ZnCaO$_2$ (space group P-4m2, #115)
functional: HSE06 hybrid DFT
calculated band gap: 2.7 eV

V$_2$LiSe$_4$ (space group C2/m, #12)
functional: r2SCAN meta-GGA
states at the Fermi level: 0.41 per eV per atom

PbEu (space group P4/mmm, #123)
functional: r2SCAN meta-GGA
states at Fermi level with spin-orbit coupling: 0.52 per eV per atom

MoTaS$_2$Se$_2$ (space group P2/m, #10), 2D slab, 1 layer
functional: rVV10
remark: doubtful
work function: 5.9 eV

SrFeP$_2$O$_8$ (space group P-1, #2)
functional: HSE06 hybrid DFT
sizes of the largest moments within atomic spheres (Fe): 3.96 μB
sizes of the largest moments within atomic spheres (O): 0.42 μB

MoVSi (space group P-62m, #189)
functional: r2SCAN meta-GGA
plasma frequency: 2.20 eV
rms Fermi velocity: 3.04 ×10⁵ m/s
resistivity times mean free path: 32.3 ×10⁻¹⁶ Ω m²
lowest plasma frequency: 1.96 eV
highest plasma frequency: 2.60 eV
resistivity times mean free path along best axis: 22.7 ×10⁻¹⁶ Ω m²

La$_8$AsSe$_3$S$_4$ (space group R-3m, #166)
functional: r2SCAN+rVV10
absorption of a small sphere in water (400 to 700 nm): 26 μm²/μm³
absorption of a small sphere in water (700 to 1350 nm): 22 μm²/μm³

Cu$_2$LaO$_4$ (space group C2/c, #15)
functional: r2SCAN meta-GGA
formation energy: -1.9 eV/atom

C$_{10}$H$_{10}$Br$_8$N$_2$Sn (space group P-1, #2)
functional: r2SCAN+rVV10
field gradient Vzz (N): 2.56 ×10²¹ V/m²
field gradient's asymmetry (N): 0.75
quadrupole coupling size (N): 1.26 MHz
highest NQR line (N): 1.18 MHz
field gradient Vzz (Sn): 3.00 ×10²¹ V/m²
field gradient's asymmetry (Sn): 0.16

CdCu$_2$SiSe$_2$S$_2$ (space group Fmm2, #42)
functional: r2SCAN meta-GGA
bulk over shear modulus: 2.61
longitudinal sound speed: 4.75 km/s
transverse sound speed: 2.39 km/s
mean sound speed: 2.68 km/s
Debye temperature: 291 K
minimum lattice thermal conductivity: 0.70 W/(m K)

NiV5(PO4)6 (space group P1)
functional: r2SCAN+U
energy above hull: 62 meV/atom
density: 3.44 g/cm³

Fe$_2$LiP$_3$O$_{10}$ (space group P2$_1$/m, #11)
functional: r2SCAN+U
electron mass (at 17° from the normal to the ab plane): 15 m_e

O in an interstitial site at the interface between CoSi$_2$(110) and the Si(110) substrate, 1.59×10¹⁴ per cm²
functional: r2SCAN meta-GGA
remark: the contact is strongly strained; an idealized interface; this method failed its lab check
energy relative to the main interface site (as an interstitial, in the interior of Si): 0.07 eV
energy relative to the main interface site (as an interstitial, in the interface): 0.00 eV
energy relative to the main interface site (as an interstitial, in the interior of CoSi2): 1.42 eV
energy relative to the main interface site (in place of Co, in the interior of CoSi2): 1.37 eV

Sc$_3$Y$_2$S$_4$ (space group P-3m1, #164)
functional: r2SCAN meta-GGA
resistivity times mean free path along worst axis: 24.0 ×10⁻¹⁶ Ω m²

Fe$_2$MnV$_3$ (space group P4/mmm, #123)
functional: r2SCAN meta-GGA
bulk modulus: 115 GPa

NpPr$_3$K$_4$S$_8$ (space group R-3m, #166)
functional: r2SCAN+rVV10
remark: 4f levels left out
energy above hull: 0.0 meV/atom
density: 4.02 g/cm³
net moment without 4f moments: 4 μB per formula unit
formation energy with spin-orbit coupling: -2.065 eV/atom

C6H8KNO4 (space group C2/c)
functional: r2SCAN+rVV10
nearest neighbours (C–H): 1.08 Å
nearest neighbours (C–O): 1.23 Å
nearest neighbours (O–N): 1.27 Å
nearest neighbours (C–C): 1.33 Å
nearest neighbours (C–N): 1.36 Å
nearest neighbours (K–O): 2.69 Å

erbium vanadate (space group I4$_1$/amd, #141)
functional: PBE+D3
formation energy: -3.1 eV/atom

GaTi3N2 (space group P63/mmc), (20-23) surface
functional: r2SCAN meta-GGA
surface energy: 2.1 J/m2

Hf2CuSi (space group P21/m)
functional: r2SCAN meta-GGA
reflectance (450 nm): 35 %
reflectance (550 nm): 46 %
reflectance (633 nm): 49 %
reflectance (650 nm): 50 %

InAu$_2$Mg$_2$Sr (space group P-3m1, #164)
functional: r2SCAN meta-GGA
elastic constant (C11): 105 GPa
elastic constant (C12): 48.3 GPa
elastic constant (C13): 33.7 GPa
elastic constant (C33): 54.3 GPa
elastic constant (C44): 24.3 GPa
elastic constant (C14): 3.5 GPa

calcium metaniobate (space group Pbcn, #60)
functional: r2SCAN meta-GGA
mean on site force constant (Ca): 123 N/m
mean on site force constant (Nb): 548 N/m
mean on site force constant (O): 227 N/m

Gd$_2$CCl (space group R-3m, #166)
functional: r2SCAN meta-GGA
field gradient Vzz (Cl): 2.27 ×10²¹ V/m²
field gradient's asymmetry (Cl): 0.00
quadrupole coupling size (Cl): 4.49 MHz
highest NQR line (Cl): 2.24 MHz

CsInCl3 (space group I4/m)
functional: vdW-DF-cx
formation energy: -1.6 eV/atom

largely disordered Al$_3$Ta gate on HfO$_2$, with 7 interfacial O atoms per nm²
functional: r2SCAN with HSE06 band edges
remark: a learned potential made the glass; doubtful
hole barrier: 4.484 eV

La3SbO3 (space group C2/m), O on Sb's site, in the growth that favours it most
functional: r2SCAN with HSE06 band edges
formation energy with Fermi level at valence band top (charge +1): 0.61 eV
formation energy with Fermi level at valence band top (charge 0): 1.05 eV

ZrRh0.25Co0.75P (space group Pnma), random alloy
functional: r2SCAN meta-GGA
mixing energy: 11.5 meV/atom
interaction parameter: 0.184 eV per shared site
density: 7.50 g/cm³
volume above Vegard's law: 0.2 %

ScLiTeS$_4$ (space group Imma, #74)
functional: r2SCAN meta-GGA
formation energy: -1.1 eV/atom

SnY$_2$ (space group Pnma, #62)
functional: r2SCAN meta-GGA
field gradient Vzz (Sn): 10.6 ×10²¹ V/m²
field gradient's asymmetry (Sn): 0.53

CmIrO4 (space group P21/c)
functional: r2SCAN meta-GGA
site moments (Cm): 6.20 μB
site moments (Ir): -0.74 μB

Sc$_3$LaNa$_4$Se$_8$ (space group R-3m, #166)
functional: r2SCAN meta-GGA
mean Bader charge (Na): 0.86 e
mean Bader charge (La): 1.81 e
mean Bader charge (Sc): 1.83 e
mean Bader charge (Se): -1.34 e

LiYGa4 (space group P-6m2)
functional: r2SCAN meta-GGA
states at the Fermi level per eV per atom of its element (Y 4d): 0.12
states at the Fermi level per eV per atom of its element (Ga 4s): 0.015
states at the Fermi level per eV per atom of its element (Ga 4p): 0.049